Simulation summary

When Ba2CuS3 (Immm, #71) is calculated with GGA-PBEsol, the unit-cell volume (12 atoms) is 309.0 Å³.
We ran r²SCAN on NiAu5Cu6 (Cmmm, #65) and found that its unit-cell volume is 334.7 Å³ and its number of formula units Z is 2.
When YScIr2 (P4/mmm, #123) is calculated with r²SCAN, the unit-cell volume is 72.80 Å³, the number of formula units Z is 1 and the volume per atom is 18.20 Å³.
When AgCu4CoSn2 (Pmm2, #25) is calculated with PET-OMat-S (machine-learned potential), the unit-cell volume (8 atoms) is 119.8 Å³.
We ran GGA-PBEsol on BaAl4O7 (P63/m, #176) and found that its unit-cell volume is 277.6 Å³, its number of atoms in the cell is 24 and its volume per atom is 11.57 Å³.
We ran MACE-MPA-0 (machine-learned potential) on SrHg2Ga2 (P4/nmm, #129) and found that its unit-cell volume is 248.3 Å³ and its number of atoms in the cell is 10.
We ran r²SCAN on ordered Na0.5Li0.5ScTe2 (I-4, #82) and found that its unit-cell volume is 582.2 Å³, its number of atoms in the cell is 16 and its volume per atom is 36.39 Å³.
When YGa2AlN4 (I-4m2, #119) is calculated with PET-OMAD-S (machine-learned potential), the unit-cell volume is 171.7 Å³, the number of formula units Z is 2 and the volume per atom is 10.73 Å³.
We ran r²SCAN on Y5ZrRh6 (Immm) and found that its unit-cell volume (24 atoms) is 469.7 Å³.
When InGaSiSe2 (P3m1, #156) is calculated with r²SCAN+rVV10, the unit-cell volume (Z = 2) is 255.0 Å³.
When InAl2Sb3 (P3m1) is calculated with r²SCAN, the unit-cell volume (6 atoms) is 188.1 Å³.
When Nb15In (Pm-3m) is calculated with GGA-PBEsol, the unit-cell volume is 282.8 Å³, the number of atoms in the cell is 16 and the volume per atom is 17.68 Å³.
When LaScO3 (R-3) is calculated with WC, the unit-cell volume (hexagonal axes) is 424.0 Å³ and the number of formula units Z is 6.
We ran r²SCAN+U on Ba3Ti2TaO9 (P-3m1) and found that its unit-cell volume is 198.2 Å³ and its number of formula units Z is 1.
When MgPb3 (P-6m2, #187) is calculated with EAM (force field), the unit-cell volume (Z = 1) is 113.2 Å³ and the volume per atom is 28.31 Å³.
We ran r²SCAN on LiGeP (R3m) and found that its unit-cell volume (hexagonal axes) is 170.1 Å³ and its number of formula units Z is 3.
When TiNbC2 (P4/mmm, #123) is calculated with GGA-PBEsol, the unit-cell volume is 41.99 Å³ and the number of atoms in the cell is 4.
When Mn2RhB2 (Cmmm, #65) is calculated with r²SCAN+rVV10, the unit-cell volume is 99.23 Å³ and the number of atoms in the cell is 10.
We ran r²SCAN+rVV10 on Nb2VSe4 (C2/m, #12) and found that its unit-cell volume (Z = 2) is 274.4 Å³.
We ran r²SCAN on BAs (R3m) and found that its unit-cell volume (hexagonal axes) is 410.1 Å³ and its number of atoms in the cell is 30.
We ran r²SCAN on epsilon-zinc dihydroxide and found that its unit-cell volume is 209.4 Å³ and its number of atoms in the cell is 20.
We ran r²SCANh on tetragonal zircon bismuth orthovanadate (I41/amd, #141) and found that its unit-cell volume (Z = 4) is 340.8 Å³.
We ran GGA-PBEsol on barium ferroniobate (P4/mmm, #123) and found that its unit-cell volume is 131.3 Å³, its number of atoms in the cell is 10 and its volume per atom is 13.13 Å³.
When MgSnSe2 (P-3m1, #164) is calculated with HSE, the unit-cell volume (Z = 1) is 97.01 Å³ and the volume per atom is 24.25 Å³.